crystal & space group & functional & result \\
\hline
Ti2Fe2Ir2GaAl & P-4m2, #115 & DFT-r2SCAN & Vzz at the Al nucleus -0.045 ×10²¹ V/m²; asymmetry parameter of the electric field gradient at Al 0.00; magnitude of e²qQ/h at the Al site 0.159 MHz; highest NQR transition frequency for Al 0.048 MHz \\
Sc4BCl6 & Pbam, #55 & DFT-r2SCAN & Vzz at the B nucleus -0.22 ×10²¹ V/m²; asymmetry parameter of the electric field gradient at B 0.61; magnitude of e²qQ/h at the B site 0.216 MHz; highest NQR transition frequency for B 0.114 MHz \\
Na3B6O10Cl & P212121 & DFT-r2SCAN & Vzz at the Cl nucleus -2.82 ×10²¹ V/m²; asymmetry parameter of the electric field gradient at Cl 0.63; magnitude of e²qQ/h at the Cl site 5.56 MHz; highest NQR transition frequency for Cl 2.96 MHz \\
In3Ga2Sn4 & C2/c, #15 & DFT-r2SCAN & Vzz at the Ga nucleus -4.06 ×10²¹ V/m²; asymmetry parameter of the electric field gradient at Ga 0.77; magnitude of e²qQ/h at the Ga site 16.8 MHz; highest NQR transition frequency for Ga 9.18 MHz \\
C16H12I2N4 & P2_1/c, #14 & r2SCAN+rVV10 & Vzz at the I nucleus 111 ×10²¹ V/m²; asymmetry parameter of the electric field gradient at I 0.07; magnitude of e²qQ/h at the I site 1847 MHz; highest NQR transition frequency for I 554 MHz \\
SbCl3F2 & I-4, #82 & r2SCAN+rVV10 & Vzz at the Sb nucleus -13.3 ×10²¹ V/m²; asymmetry parameter of the electric field gradient at Sb 0.89; magnitude of e²qQ/h at the Sb site 174 MHz; highest NQR transition frequency for Sb 46.9 MHz \\
LiCr5Te8 & F-43m, #216 & r2SCAN+rVV10 & Vzz at the Li nucleus 0.00 ×10²¹ V/m² \\
ordered Zr0.5Ti0.5Ag2 & P4/mmm, #123 & DFT-r2SCAN & Vzz at the Zr nucleus 4.64 ×10²¹ V/m²; asymmetry parameter of the electric field gradient at Zr 0.00; magnitude of e²qQ/h at the Zr site 19.8 MHz; highest NQR transition frequency for Zr 5.93 MHz; Vzz at the Ti nucleus 2.78 ×10²¹ V/m²; asymmetry parameter of the electric field gradient at Ti 0.00 \\
Ag2HgGeTeSe3 & Cm, #8 & r2SCAN+rVV10 & Vzz at the Te nucleus -46.1 ×10²¹ V/m²; asymmetry parameter of the electric field gradient at Te 0.79 \\
Cu2V3(P5TeO20)(PO4) & P1 & r2SCAN+U & Vzz at the Te nucleus -31.0 ×10²¹ V/m²; asymmetry parameter of the electric field gradient at Te 0.04 \\
C8H24F6N7NiP & P-1, #2 & r2SCAN+rVV10 & Vzz at the Ni nucleus -6.13 ×10²¹ V/m²; asymmetry parameter of the electric field gradient at Ni 0.63; magnitude of e²qQ/h at the Ni site 24.0 MHz; highest NQR transition frequency for Ni 12.8 MHz; Vzz at the P nucleus -0.079 ×10²¹ V/m²; asymmetry parameter of the electric field gradient at P 0.87 \\
Sc6PdZn3 & P2_1/m, #11 & DFT-r2SCAN & Vzz at the Pd nucleus -3.07 ×10²¹ V/m²; asymmetry parameter of the electric field gradient at Pd 0.94; magnitude of e²qQ/h at the Pd site 48.9 MHz; highest NQR transition frequency for Pd 13.1 MHz \\
Fe2IrPt8 & C2/m, #12 & DFT-r2SCAN & Vzz at the Fe nucleus 1.29 ×10²¹ V/m²; asymmetry parameter of the electric field gradient at Fe 0.75 \\
TiIrAl & P6_3/mmc, #194 & DFT-r2SCAN & Vzz at the Ti nucleus -0.50 ×10²¹ V/m²; asymmetry parameter of the electric field gradient at Ti 0.00; magnitude of e²qQ/h at the Ti site 2.98 MHz; highest NQR transition frequency for Ti 0.639 MHz; Vzz at the Al nucleus 2.38 ×10²¹ V/m²; asymmetry parameter of the electric field gradient at Al 0.00 \\
AuSn2SeS3 & R-3m, #166 & r2SCAN+rVV10 & Vzz at the Se nucleus -8.27 ×10²¹ V/m²; asymmetry parameter of the electric field gradient at Se 0.00; Vzz at the S nucleus -4.98 ×10²¹ V/m²; asymmetry parameter of the electric field gradient at S 0.43; magnitude of e²qQ/h at the S site 8.36 MHz; highest NQR transition frequency for S 4.31 MHz \\
BaAcGa3O7 & Cmm2 & DFT-r2SCAN & Vzz at the Ba nucleus -11.5 ×10²¹ V/m²; asymmetry parameter of the electric field gradient at Ba 0.16; magnitude of e²qQ/h at the Ba site 65.6 MHz; highest NQR transition frequency for Ba 33.0 MHz; Vzz at the Ac nucleus -42.5 ×10²¹ V/m²; asymmetry parameter of the electric field gradient at Ac 0.34 \\
LaYCu2GeSi & P3m1, #156 & DFT-r2SCAN & Vzz at the La nucleus -4.19 ×10²¹ V/m²; asymmetry parameter of the electric field gradient at La 0.00; magnitude of e²qQ/h at the La site 20.9 MHz; highest NQR transition frequency for La 4.47 MHz; Vzz at the Y nucleus -0.94 ×10²¹ V/m²; asymmetry parameter of the electric field gradient at Y 0.00 \\
As2Te2Se & R-3m, #166 & r2SCAN+rVV10 & Vzz at the As nucleus 0.86 ×10²¹ V/m²; asymmetry parameter of the electric field gradient at As 0.00; magnitude of e²qQ/h at the As site 6.49 MHz; highest NQR transition frequency for As 3.25 MHz; Vzz at the Te nucleus -7.40 ×10²¹ V/m²; asymmetry parameter of the electric field gradient at Te 0.00 \\
SnTaS3 & Pnma, #62 & r2SCAN+rVV10 & Vzz at the Sn nucleus -12.7 ×10²¹ V/m²; asymmetry parameter of the electric field gradient at Sn 0.83; Vzz at the Ta nucleus 11.6 ×10²¹ V/m²; asymmetry parameter of the electric field gradient at Ta 0.97; magnitude of e²qQ/h at the Ta site 886 MHz; highest NQR transition frequency for Ta 171 MHz \\
Ba2Mn5Ge4 & C2/m, #12 & DFT-r2SCAN & Vzz at the Ba nucleus -6.60 ×10²¹ V/m²; asymmetry parameter of the electric field gradient at Ba 0.50; magnitude of e²qQ/h at the Ba site 37.7 MHz; highest NQR transition frequency for Ba 19.6 MHz \\
Hf3Rh4Zn & R-3m & DFT-r2SCAN & Vzz at the Zn nucleus 0.17 ×10²¹ V/m²; asymmetry parameter of the electric field gradient at Zn 0.00; magnitude of e²qQ/h at the Zn site 0.491 MHz; highest NQR transition frequency for Zn 0.147 MHz \\
BaAgAu4In2 & R-3m, #166 & DFT-r2SCAN & Vzz at the In nucleus 5.69 ×10²¹ V/m²; asymmetry parameter of the electric field gradient at In 0.00; magnitude of e²qQ/h at the In site 106 MHz; highest NQR transition frequency for In 17.7 MHz \\
C11H7Cl2NS & P2_1, #4 & r2SCAN+rVV10 & Vzz at the N nucleus -8.99 ×10²¹ V/m²; asymmetry parameter of the electric field gradient at N 0.07; magnitude of e²qQ/h at the N site 4.44 MHz; highest NQR transition frequency for N 3.41 MHz; Vzz at the S nucleus -22.6 ×10²¹ V/m²; asymmetry parameter of the electric field gradient at S 0.83 \\
BiS2 & C2/m, #12 & r2SCAN+rVV10 & Vzz at the Bi nucleus -20.9 ×10²¹ V/m²; asymmetry parameter of the electric field gradient at Bi 0.29; magnitude of e²qQ/h at the Bi site 214 MHz; highest NQR transition frequency for Bi 35.4 MHz \\